tetragonal Hf₂MnAu in P4/mmm, No. 123 by HSE12s → calculated band gap 0.00 eV
La2Ni3CuAs4 in P-4m2 by r²SCAN → volume-normalised absorption cross-section of a small spherical particle in water over 400–700 nm 15 μm²/μm³, volume-normalised absorption cross-section of a small spherical particle in water over 700–1350 nm 7.7 μm²/μm³